Simulation summary

A nearest-neighbor Al_Ti–Ga_Ti pair in rutile TiO₂ (#136) was studied in HSE (remark: sensitive to the host's soft mode; the host may rearrange around Al_Ti–Ga_Ti(+1)), where its trap level Et − Ev (+1/0) equals 0.42 eV and its trap depth Ec − Et (+1/0) equals 2.96 eV. Within r²SCAN, the 99Ru Mössbauer parameters of CdRuO₄ (#13) is found to have an isomer shift at Ru nuclei with respect to a metallic Ru absorber of 0.28 mm/s, an electric quadrupole interaction parameter eQV_zz for ruthenium of -0.78 mm/s, a principal EFG component Vzz at the Ru site of -10.1 ×10²¹ V/m² and an asymmetry parameter of the electric field gradient at Ru of 0.26. Within r²SCAN+rVV10, Tl2MgU2Se6 (C2/m) is found to have a minimum magnesium–selenium bond distance d_min of 2.77 Å, a minimum uranium–selenium bond distance d_min of 2.82 Å and a minimum thallium–selenium bond distance d_min of 3.28 Å. BaAsN (#12) was studied in r²SCAN+rVV10, where its reflectance dip wavelength equals 500 nm and its reflectance R(λ_dip) equals 19 %. TiMn₂B₂ (#139) was studied in r²SCAN, where its number of electrons in occupied 3d states per Ti atom equals 2.8, its barycentre of the filled part of the Ti 3d band referenced to the Fermi energy equals -2.67 eV, its number of electrons in occupied 3d states per Mn atom equals 5.7, its barycentre of the filled part of the Mn 3d band referenced to the Fermi energy equals -3.09 eV, its number of electrons in occupied 2p states per B atom equals 2.8 and its barycentre of the filled part of the B 2p band referenced to the Fermi energy equals -4.15 eV. Within r²SCAN, Sr₂PbPtO₆ (#14) is found to have a calculated smallest direct gap of 0.70 eV and a bandgap calculated with spin–orbit coupling (SOC) of 0.57 eV. Within r²SCAN, Sr₄RhCu₃ (#25) is found to have a density of electronic states at εF of 0.57 per eV per atom. Within HSE06 with spin–orbit coupling, electrons in KCdSb (P4/nmm) is found to have a thermoelectric power at 900 K and a carrier density of 1e+18 cm⁻³ of -73 uV/K, a thermoelectric power at 900 K and a carrier density of 1e+19 cm⁻³ of -102 uV/K and a thermoelectric power at 900 K and a carrier density of 1e+20 cm⁻³ of -110 uV/K. Within r²SCAN, Sc₃AgZn₈ (#160) is found to have an imaginary part of the dielectric constant due to interband transitions at 3 eV of 10 and an imaginary part of the dielectric constant due to interband transitions at 5 eV of 12. Hf₂ScN (#194) was studied in PET-OMAD-S (machine-learned potential), where its lowest zone-center optical phonon frequency (negative if imaginary) equals 35.63 cm^-1. Na₂NiV₂O₄F₆·2H₂O (#14) was studied in r²SCAN+U, where its calculated smallest direct gap equals 2.98 eV. Within r²SCAN+rVV10, CsRb₂Ge₂I₇ (#12) is found to have a V/N of 42.8 Å³/atom. Ca vacancy in anhydrite (CaSO4) (Cmcm) was studied in HSE (remark: further charges may be stable), where its trap level Et − Ev (0/-1) equals 1.16 eV, its trap depth Ec − Et (0/-1) equals 6.93 eV, its trap level Et − Ev (-1/-2) equals 1.49 eV and its trap depth Ec − Et (-1/-2) equals 6.60 eV. Cu₂NiSiSe₂Te₂ (#5) was studied in r²SCAN, where its calculated band gap Eg equals 0.00 eV. ZnP₂S₆ (#15) was studied in r²SCAN, where its rms displacement u_rms of Zn along [100] at T = 298 K equals 0.113 Å, its root mean square displacement (RMSD) of Zn along the crystallographic b axis at 298 K equals 0.128 Å, its rms displacement of Zn along c at 298 K equals 0.136 Å, its rms displacement u_rms of P along [100] at T = 298 K equals 0.095 Å, its root mean square displacement (RMSD) of P along the crystallographic b axis at 298 K equals 0.097 Å and its rms displacement of P along c at 298 K equals 0.096 Å. CaPb(CO₃)₂ (#148) was studied in r²SCAN, where its ⟨q_Bader⟩(Ca) equals 1.67 e, its ⟨q_Bader⟩(Pb) equals 1.53 e, its ⟨q_Bader⟩(C) equals 2.36 e and its ⟨q_Bader⟩(O) equals -1.32 e.